Calculated properties

| crystal | space group | case | method | remark | result |
|---|---|---|---|---|---|
| orthorhombic Ca(NH₃)₂Cl₂ | Imma, No. 74 | - | r2SCAN+rVV10 | - | elastic constant C44 7.2 GPa; elastic constant C55 12.9 GPa; elastic constant C66 5.0 GPa |
| tetragonal IrRu₈ | I4/mmm, No. 139 | - | AM05 | - | density of states within about 0.2 eV of the Fermi energy 1.031 states/eV per atom |
| L12 Pt3Ag | Pm-3m | +1.6% uniaxial strain along [001] | EAM (force field) | - | lowest optical-branch frequency at the BZ center (negative for an imaginary mode) 95.41 cm-1 |
| Sc2NiRh3 | R-3m | - | r2SCAN | - | optical reflectivity R at 450 nm 66 %; optical reflectivity R at 550 nm 67 %; optical reflectivity R at 633 nm 68 %; optical reflectivity R at 650 nm 67 % |
| HfHSeI | R3m | - | r2SCAN+rVV10 | - | hole effective mass in the ab plane 0.75 m_e; hole effective mass along c 1.4 m_e |
| hexagonal La₃CoIn₃Ge₂ | P6̄2m, No. 189 | - | r2SCAN | - | bulk resistivity times mean free path along the axis where the product is largest 53.8 ×10⁻¹⁶ Ω m² |
| Ga2SiO5 | P-1 | temperature: 300, grain: 20, mass of: Ga, mass: 27.0 | Boltzmann equation in r2SCAN, with Ga's mass set to 27 | - | average lattice thermal conductivity at 300 K for a grain size of 20 nm (BTE, r2SCAN, atomic mass of one element modified) 4.34 W m⁻¹ K⁻¹ |
| La6In2SnGe | F222 | - | PBEsol | - | density of states within about 0.2 eV of the Fermi energy 0.835 states/eV per atom |
| orthorhombic Cs₂HgI | Cmcm, No. 63 | - | r2SCAN+rVV10 | - | number of electrons in occupied 5p states per Cs atom 6.0; EF-referenced center of mass of the occupied Cs 5p partial DOS -10.73 eV; number of electrons in occupied 5d states per Hg atom 10; EF-referenced center of mass of the occupied Hg 5d partial DOS -7.74 eV; number of electrons in occupied 5p states per I atom 5.8; EF-referenced center of mass of the occupied I 5p partial DOS -4.19 eV |
| monoclinic Fe₂Pt₃Pd₇ | C2/m, No. 12 | +1.8% shear, axes [010] and [100] | MACE-MPA-0 (machine-learned potential) | - | strain-induced change in total energy 1.279 meV/atom; shear stress σs 1.512 GPa |
| orthorhombic BaY₂Te₄ | Pnma, No. 62 | Te interstitial (Teᵢ), at the defect's most favorable μ limit | r2SCAN+rVV10 with HSE06 band edges | further charges may be stable | formation energy E_f of the defect with charge 0 for a Fermi level at the top of the valence band 1.34 eV; formation energy E_f of the defect with charge -1 for a Fermi level at the top of the valence band 2.62 eV; formation energy E_f of the defect with charge -2 for a Fermi level at the top of the valence band 3.87 eV |
| tetragonal MgIn₂GeN₄ | I4̄2m, No. 121 | - | r2SCAN | signs depend on the cell's orientation | piezoelectric modulus d14 -5.3 pC/N; piezoelectric modulus d36 -7.4 pC/N |
| cubic ordered In₀.₇₅Ga₀.₂₅Sb | P4̄3m, No. 215 | - | r2SCAN+rVV10 | - | κL along the highest-κ direction at 300 K (r2SCAN, BTE) 11.78 W m⁻¹ K⁻¹; isotope effect P = κ_pure/κ_nat − 1 on the lattice thermal conductivity at 300 K in vdW-corrected r2SCAN 0.5 % |
| monoclinic Cu₂In₂Se₃S(2 0 1̄) | C2, No. 5 | terminated by Cu over S, from the bulk band edges | HSE06 | - | E_vac − E_CBM 4.9 eV |
| YAgSnS4 | Imma | - | r2SCAN | - | highest LO frequency of the IR-active modes 330 cm-1 |
| tetragonal CaZn₂MnF₈ | I4̄, No. 82 | - | r2SCAN+U | - | μ0M 0.40 T |
| orthorhombic RuNb₂Cr₂N₅ | Imm2, No. 44 | - | MACE-MPA-0 (machine-learned potential) | without LO-TO splitting | ω_max(Γ) 459 cm-1 |
| monoclinic CaAu₆ | C2/c, No. 15 | - | r2SCAN | - | plasma energy ħω_p 4.84 eV; rms electron group velocity at EF 7.55 ×10⁵ m/s; λ × ρ0 17.4 ×10⁻¹⁶ Ω m²; lowest free-carrier plasma energy 4.40 eV; plasma frequency along the direction where it is highest 5.58 eV; product of resistivity and electron mean free path along the most favourable axis 13.9 ×10⁻¹⁶ Ω m² |
| hexagonal Hf₄C₂BiTe | P6̄m2, No. 187 | - | r2SCAN | - | bulk elastic modulus 144 GPa |
| trigonal Ba₃MnHf₂O₉ | P3̄m1, No. 164 | at T = 600 K | r2SCAN+U | - | cubic-to-harmonic force ratio in percent at classical thermal displacements 19; percentage contribution of four-phonon processes to the scattering of heat-carrying phonons 9; coherences' conductivity κC as a percentage of total lattice thermal conductivity 14 |
| half-Heusler LuNiSb | - | - | r2SCAN | - | elastic constant C11 212 GPa; elastic constant C12 52.4 GPa; elastic constant C44 62.1 GPa |
| triclinic NaZn₂(SO₃)₂(OH)·H₂O | P1̄, No. 2 | - | r2SCAN+rVV10 | - | hole effective mass along a direction 5° from [111] 1.8 m_e; hole effective mass along a direction 21° from [11̄0] 7.0 m_e; hole effective mass along a direction 17° from [111̄] 40 m_e |
| orthorhombic TiSn₃O₈(0 1 1) | Immm, No. 71 | terminated by 2 O over 2 Sn, from the bulk band edges | r2SCAN | - | E_vac − E_CBM 5.9 eV |
| rhombohedral Sc₂OSeF₂ | R3̄m, No. 166 | lattice parameters set to Lu₂OSeF₂ values | RS-DDH+SOC | - | computed lowest direct bandgap 2.720 eV |
| tetragonal Fe₃Co₄ | I4/mmm, No. 139 | - | r2SCAN | - | shear modulus 122 GPa; Young's modulus (Y) 306 GPa |
| hexagonal Sc₃BiSb₂ | P6₃/mmc, No. 194 | - | r2SCAN | - | ρ 6.22 g/cc; E_hull (compound itself excluded from the hull) 0 meV/atom; E_coh 4.28 eV per atom; density of states at the Fermi energy 0.19 per eV per atom |
| hexagonal Sc₃CuAu₂Zn₃ | P6̄2m, No. 189 | - | r2SCAN | - | ε″ (interband, 0.5 eV) 68; ε″ (interband, 0.75 eV) 45; ε″ (interband, 1 eV) 33; ε″ (interband, 1.25 eV) 20; ε″ (interband, 1.5 eV) 22; ε″ (interband, 2 eV) 19 |
| triclinic C₁₄H₇NaO₈ | P1̄, No. 2 | - | r2SCAN+rVV10 | - | elastic constant C11 38.1 GPa; elastic constant C12 16.5 GPa; elastic constant C13 17.8 GPa; elastic constant C22 31.4 GPa; elastic constant C23 23.3 GPa; elastic constant C33 66.4 GPa |
| monoclinic Sr₂SnSbAs(1 0 1̄) | P2₁/m, No. 11 | terminated by Sn over Sb, from the bulk band edges | HSE06 | - | E_vac − E_CBM 3.1 eV |
| orthorhombic Sr₂YScPt₄Zn₂ | C222, No. 21 | - | AM05 | - | mean atomic volume 21 Å³/atom |
| PbFCl-type yttrium sulfide fluoride | - | F interstitial (Fᵢ) | r2SCAN with HSE06 band edges | - | (-/+) level relative to the valence band maximum 1.85 eV; (-/+) level's depth below the conduction band minimum 0.44 eV |
| orthorhombic Ag₃AuS₂ | Ibam, No. 72 | - | HSE06 | - | computed lowest direct bandgap 2.178 eV |